Computed values

## LiTaOsSi (F-43m, no. 216)
HSE results
volume of the conventional unit cell: 218.9 Å³
number of atoms in the cell: 16

## K3InBr4 (I4/mmm, no. 139)
PET-OMAD-S (machine-learned potential) results
volume of the conventional unit cell: 556.6 Å³
number of formula units Z: 2